First-principles data

Task: estimate the DD-RSH-CAM result for MgZn2F6 (P-31m).
Answer: calculated energy band gap 11.49 eV

Task: estimate the r2SCAN+rVV10 result for RuSiON5H12F7 (Pc).
Answer: number of electrons in occupied 4d states per Ru atom 6.1, band center ε_4d − E_VBM of occupied Ru states -1.98 eV, number of electrons in occupied 3p states per Si atom 0.6, band center ε_3p − E_VBM of occupied Si states -5.71 eV, number of electrons in occupied 2p states per O atom 3.9 and band center ε_2p − E_VBM of occupied O states -6.07 eV

Task: estimate the r2SCAN meta-GGA result for FePd6Sb (P4/mmm).
Answer: magnitude of the spin contribution to the iron magnetic moment in the presence of SOC 3.64 μ_B

Q: What does r2SCAN meta-GGA give for Hf2Rh5Sb (Pbam)?
A: The volume is 15.8 Å^3/atom.

Q: What does r2SCAN meta-GGA give for ZrMo2N3 (P-6m2)?
A: The density ρ is 8.457 g/cm3, the mean distance to the closest neighbouring atom is 2.166 Å, the unit-cell edge length a is 2.957 Å, the unit-cell edge length c is 16.87 Å and the mean distance d_avg of the 6 nearest atoms from the Mo site is 2.156 Å.

Q: What does r2SCAN meta-GGA give for Bi2ScO4F (P4/mmm) (remark: has imaginary modes)?
A: The most negative vibrational frequency of the lattice is -86 1/cm, the phonon cut-off frequency ν_max is 655 1/cm and the zone-center wavenumber ν_LO of the highest longitudinal mode is 619 1/cm.

Q: What does r2SCAN+rVV10 give for P63mc ZnO(0001)B on top of P-6c2 BaTiSi3O9(0001), coincidence cell 2?
A: The shortest interatomic distance across the interface is 1.67 Å and the interfacial dipole is -0.323 eV.

Task: estimate the r2SCAN meta-GGA result for Sr3P4O13 (P-1).
Answer: electron band mass 0.50 m_0